DFT results

Compound; Symmetry; Theory; Formation energy from the elements [eV atom⁻¹]
cubic Fe1 Ir1; Pm-3m, #221; DFT (r2SCAN); -0.20